DFT results

formula  space group  method  remark  result
AgSc3As2Se2  P-4m2  WC  -  unit-cell volume (8 atoms) 216.3 Å³
Ba3La2Al2O7(O2)2  I4mm  r2SCAN meta-GGA  -  volume of the conventional unit cell 504.0 Å³; number of formula units Z 2; volume per atom 14.00 Å³
tetragonal Ag₂O  P4₂/mmc, no. 131  DFT (PBE)  -  cell volume 176.5 Å³; number of atoms in the cell 12
tetragonal InAgPtPd  I4/mmm, no. 139  AM05  -  volume of the unit cell 264.0 Å³; number of formula units Z 4; volume per atom 16.50 Å³
cubic PbRhHfLi  F4̄3m, no. 216  r2SCAN meta-GGA  -  conventional cell volume 272.7 Å³; number of formula units Z 4
BaScSnF  P4/nmm  SevenNet-0 (machine-learned potential)  doubtful: it relaxed to a cell whose proportions differ from the given one's by over 8%  unit cell volume (8 atoms) 220.6 Å³
orthorhombic Co₂TiZrSi₂  Imma, no. 74  r2SCAN meta-GGA  -  unit cell volume 337.6 Å³; number of formula units Z 4
orthorhombic InZnMg₂  Cmmm, no. 65  vdW-DF3-opt1  -  volume of the unit cell 160.3 Å³; number of formula units Z 2